HfTe2O6 [P3] by the learned potential PET-MAD, at its own relaxed structure and not DFT's -> MLIP-relaxed volume 15.59 Å³ per atom, formation energy ΔEf predicted by a machine-learned interatomic potential (MLIP) for its own relaxed structure -1.919 eV/atom, ΔE_hull from MLFF-only structural relaxation 48 meV atom⁻¹
Li2MgBr4 [I-42m] by r²SCAN+rVV10 -> total magnetic moment per atom 0.0 Bohr magnetons per atom
TaHfC2 [P4/mmm] by GGA-PBEsol -> theoretical density 13.83 g/cc, average distance from each atom to its closest neighbor 2.251 Å, a-axis length 3.198 Å, lattice parameter c 4.501 Å, average of the 6 shortest interatomic distances from the Hf site 2.258 Å; vs experiment: Ta0.5Hf0.5C (alloy, rock salt, Fm-3m): density = 13.6 g/cm³ (X-ray diffraction)
NaLiRa2F6 [P4/mmm] by r²SCAN+rVV10 -> theoretical density 6.95 g/cc, formation energy ΔEcp relative to the most competing phases 16 meV atom⁻¹, cohesive energy of the solid 4.85 eV/atom
CeNb2O6 [Cmmm] by r²SCAN+U (remark: the magnetic order is undecided) -> largest site-resolved magnetic moment 0.94 μB, Js 0.00 T, modulus of the electron spin polarization P(EF) 0.0 %, E(lowest non-FM order) − E(FM) -3 meV per magnetic atom
LiSrAs [P-62m] by GGA-PBE -> E_f -1.0 eV/atom
LiSi(HF2)F4 [C2/c] by r²SCAN+rVV10 -> volume per atom 12 Å³ per atom
HfNb2N2 [R-3m] by GGA-PBE -> theoretical density 10.04 g/cc, formation energy ΔEcp relative to the most competing phases 93 meV atom⁻¹, cohesive energy of the solid 7.32 eV/atom, N(EF) 0.43 per eV per atom
ScAlN2 [P4/mmm] by r²SCAN -> theoretical lowest direct band-gap energy E_dir 1.136 eV
IrTeI [P4_2/mmc] by rev-vdW-DF2 -> volume per atom 29 Å³ per atom
Hf3Zr3OsBi2 [P-62m] by r²SCAN -> volume per atom 22 Å³ per atom
KClF [I4/mmm] by r²SCAN+rVV10 -> E_f -2.1 eV/atom
TlPbPS4 [Pnma] by r²SCAN+rVV10 -> theoretical density 5.42 g/cc, formation energy ΔEcp relative to the most competing phases -24 meV atom⁻¹, cohesive energy of the solid 3.60 eV/atom; vs experiment: density = 5.405 g/cm³ (orthorhombic, X-ray density)
Na2Tl2SiO4 [I-42m] by r²SCAN -> total magnetic moment per atom 0.0 Bohr magnetons per atom
FeAlIrO6 [P312] by r²SCAN+U -> volume per atom 10 Å³ per atom
WAl4 [Cm] by r²SCAN -> total magnetic moment per atom 0.0 Bohr magnetons per atom
KNa5Te2F2 [P4/mmm] by r²SCAN (remark: without LO-TO splitting) -> highest-frequency Γ mode without LO–TO splitting 313 cm⁻¹
ZrTaCN [P4/mmm] by SCAN -> N(E) within ~0.2 eV of EF 0.315 states/eV per atom, ⟨vF⟩ 9.123 10⁵ m/s
B2 FeCo [Pm-3m], transition: Curie by PBE force theorem, mean field -> mean-field Curie temperature from the magnetic force theorem 2221 K
KZn4P3 [R-3m] by r²SCAN -> electron band mass 0.35 m_e
SrHBr [P4/nmm] by r²SCAN -> theoretical density 4.28 g/cc, formation energy ΔEcp relative to the most competing phases -46 meV atom⁻¹, cohesive energy of the solid 3.43 eV/atom; vs experiment: density = 4.24 g/cm³ (PbFCl type)
KBa3Ge4 [Pmm2] by a learned potential, harmonic, on a structure that the potential relaxed and DFT didn't -> frequency of the softest zone-centre optic mode with a machine-learning interatomic potential (negative when imaginary) 28 cm⁻¹, ML-potential frequency of the top Gamma-point phonon excluding the LO shift 204 cm⁻¹, MLIP-predicted frequency of the softest cell-doubling mode (negative for an unstable mode) 18 cm⁻¹, wavenumber of the largest imaginary mode from a machine-learned force field (written as negative, 0 if absent) 0 cm⁻¹, highest phonon wavenumber calculated with a machine-learning force field 204 cm⁻¹, ⟨ωph⟩ (ML potential) 107 cm⁻¹
potassium hexafluoroaurate (KAuF6) [R-3m] by GGA-PBEsol -> elastic stiffness constant C33 40.41 GPa, elastic stiffness constant C44 5.84 GPa, Hill-averaged Poisson ratio 0.321, polycrystalline P-wave velocity 2.390 km/s, vt (polycrystal) 1.227 km/s, Debye temperature from elastic constants 164.4 K
rock-salt RbF [Fm-3m] by r²SCAN -> highest value of the Brillouin figure n⁷p²/(ρv) 49.8 10⁻⁹ m² s/kg, pressure coefficient of the mean refractive index 9.55 10⁻³ per GPa, highest photoelastic stress coefficient 3.72 per TPa, maximum acousto-optic figure of merit M2 for longitudinal waves 2.94 10⁻¹⁵ s³/kg
LaRe4Si2 [Cmmm] by r²SCAN -> E_f -0.5 eV/atom
LaAlGeH [P4/nmm] by GGA-PBEsol -> total magnetic moment per atom 0.0 Bohr magnetons per atom
VZrC2 [P-6m2] by PET-OMat-S (machine-learned potential) -> lowest zone-centre optic mode frequency (negative when imaginary) 226.4 cm⁻¹
BaSrMg4Bi4 [P-3m1], (2+2) SL by MACE-MPA-0 (machine-learned potential) -> E_f -0.6 eV/atom
ZnGa3Sb3Te [Pmm2] by r²SCAN -> E_f -0.3 eV/atom
EuGeSbO6 [P312] by r²SCAN -> theoretical density 6.50 g/cc, formation energy ΔEcp relative to the most competing phases -5 meV atom⁻¹, cohesive energy of the solid 5.01 eV/atom
NbPS [Immm] by r²SCAN -> theoretical density 5.28 g/cc, formation energy ΔEcp relative to the most competing phases 42 meV atom⁻¹, cohesive energy of the solid 5.22 eV/atom, N(EF) 0.46 per eV per atom; vs experiment: density = 5.29 g/cm³ (powder)
RbBa2Si2Cl [Cmmm] by GGA-PBEsol -> E_f -0.9 eV/atom